Computed values

1. monoclinic HfTiN₂Br₂ (P2/m, monoclinic): r2SCAN0+SOC calculated energy band gap 2.63 eV
2. rhombohedral Sc₂MoS (R3̄m, rhombohedral): SevenNet-l3i5 (machine-learned potential) enthalpy of formation -0.52 eV/atom